orthorhombic LaAg<sub>2</sub> in Imma by DFT-PBEsol → cell volume (Z = 4) 278.8 Å³
NaSb2 in C2/m by DFT (r2SCAN) → unit cell volume (12 atoms) 399.8 Å³, volume per atom 33.31 Å³
monoclinic Tl<sub>3</sub>BiTe in P2<sub>1</sub>/m by DFT (r2SCAN) → conventional cell volume (Z = 2) 356.2 Å³
monoclinic Pd<sub>2</sub>Al<sub>5</sub> in C2/c by DFT (r2SCAN) → volume of the conventional unit cell (28 atoms) 444.4 Å³
tetragonal PtS in P4<sub>2</sub>/m by DFT (r2SCAN) → unit cell volume (Z = 8) 275.3 Å³
In2ScAlO6 in R-3 by PET-OMat-S (machine-learned potential) → cell volume (hexagonal axes, 30 atoms) 347.1 Å³
tetragonal PbTi<sub>2</sub>NbO<sub>6</sub> in P4/mmm by MACE-MPA-0 (machine-learned potential) → unit cell volume 119.9 Å³, number of formula units Z 1
tetragonal Fe<sub>4</sub>CoAs<sub>4</sub>H in I4/m by DFT (r2SCAN) → unit cell volume 274.4 Å³, number of formula units Z 2, volume per atom 13.72 Å³